Calculated properties

* CoCs3F6 in No. 225: WC (remark: not the ground state) unit cell volume 812.9 Å³, number of formula units Z 4
* As3Cd4Na in No. 166: PET-OMAD-S (machine-learned potential) unit cell volume (hexagonal axes) 574.1 Å³, number of atoms in the cell 24
* Cl3CuIn2 in No. 164: GGA-PBEsol unit cell volume (Z = 1) 134.9 Å³
* OPSe2Y4 in No. 10: TPSS unit cell volume (Z = 1) 168.7 Å³, volume per atom 21.08 Å³
* GeSnZr in No. 63: r2SCAN meta-GGA unit cell volume 247.3 Å³, number of formula units Z 4
* α-GeTe in R3m: GGA-PBEsol unit cell volume (hexagonal axes) 156.2 Å³, number of formula units Z 3, volume per atom 26.04 Å³
* TiMoCAs in P63mc: GGA-PBEsol unit cell volume 103.1 Å³, number of formula units Z 2, volume per atom 12.88 Å³
* AlCa2W in No. 63: r2SCAN meta-GGA unit cell volume (160 atoms) 4702 Å³
* Z phase (CrNTa): r2SCAN meta-GGA unit cell volume 66.14 Å³, number of formula units Z 2
* CaSn2Zn in No. 123: r2SCAN meta-GGA unit cell volume 95.40 Å³, number of atoms in the cell 4
* Mo2PtSe2Te4 in No. 187: rev-vdW-DF2 unit cell volume 224.0 Å³, number of formula units Z 1
* SiTa in No. 65: GGA-PBEsol unit cell volume (Z = 2) 61.76 Å³
* BaO9V4 in No. 85: r2SCAN+U unit cell volume 412.2 Å³, number of atoms in the cell 28
* InKSe2 in No. 43: HSE06+D3 unit cell volume (32 atoms) 961.3 Å³, volume per atom 30.04 Å³
* CoPt3Cu4 in C2/m: SevenNet-l3i5 (machine-learned potential) unit cell volume 213.4 Å³, number of atoms in the cell 16
* HfO9Sr3TiZr in No. 38: DFT-LDA unit cell volume 388.2 Å³, number of formula units Z 2